Calculated properties

| crystal | symmetry | method | remark | result |
|---|---|---|---|---|
| YTe | No. 194 | r²SCAN | - | magnetic moment 0.00 μB per formula unit |
| orthorhombic Co₂Si | - | HSE06 | doubtful: the cells may be in different spin or electronic states, so their differences needn't come from the stated change | magnetic moment per formula unit 1.82 μB |
| wurtzite-derived MgGeN₂ | - | r²SCAN | - | total magnetic moment 0.00 μB/formula unit |
| Co₄PtGe | No. 187 | GGA-PBEsol | another spin order may be lower | net moment 5.33 μB/formula unit |